With r²SCAN+rVV10, we obtain for a (110)-oriented surface of Ag2InS4Sn in Pmn21 (outermost layer InS, subsurface S) a change in distance of the outermost S atoms from the slab midplane on relaxation of -0.15 angstrom and a change in distance of the outermost In atoms from the slab midplane on relaxation of 0.67 angstrom.
Calculations on the (001) surface of Ba2Cu2O3 in C2/m (ending in O over Ba) with r2SCAN meta-GGA (remark: The ionisation energy lies outside the usual range, so it may be wrong) yield a change in distance of the outermost O atoms from the slab midplane on relaxation of -1.93 angstrom.
With r2SCAN meta-GGA, we obtain for a (010)-oriented surface of Ba2O3Zn in C2/c (outermost layer 2 Ba, subsurface 2 O) a change in distance of the outermost Ba atoms from the slab midplane on relaxation of -0.12 angstrom.
With r²SCAN+rVV10, we obtain for a (10-10)-oriented surface of gamma-indium(III) selenide (outermost layer Se, subsurface a half layer of Se, 2 In, a half layer of Se and Se) a change in distance of the outermost Se atoms from the slab midplane on relaxation of -0.10 angstrom.
With r2SCAN meta-GGA, we obtain for a (101)-oriented surface of Ruddlesden-Popper Ba2O4Zr in I4/mmm (outermost layer a half layer of O, subsurface Ba) a change in distance of the outermost O atoms from the slab midplane on relaxation of -0.11 angstrom.
With r²SCAN+rVV10, we obtain for a (011)-oriented surface of rubidium tetraiodozincate (Rb2ZnI4) in P21/m (outermost layer Rb, subsurface I) a change in distance of the outermost Rb atoms from the slab midplane on relaxation of -0.34 angstrom.
With r2SCAN meta-GGA, we obtain for a (001)-oriented surface of beta-bismuth tantalate (outermost layer O, subsurface Bi, O, O, Ta and O) a change in distance of the outermost O atoms from the slab midplane on relaxation of -0.13 angstrom.
With r2SCAN meta-GGA, we obtain for a (101)-oriented surface of BiCuLa2S5 in Pnma (outermost layer LaS, subsurface Bi) a change in distance of the outermost La atoms from the slab midplane on relaxation of -1.32 angstrom and a change in distance of the outermost S atoms from the slab midplane on relaxation of -0.30 angstrom.